Calculated properties

According to GGA-PBEsol, BiTeS (C2/m) has a conventional cell volume of 356.3 Å³, a number of formula units Z of 4 and a volume per atom of 29.69 Å³.